Calculated properties

WCu in P63/mmc
functional: r²SCAN
unit cell volume (Z = 2): 60.00 Å³

Zn$_2$PdLa in R3m
functional: r²SCAN+D3(BJ)-ATM
unit cell volume (hexagonal axes): 251.1 Å³
number of formula units Z: 3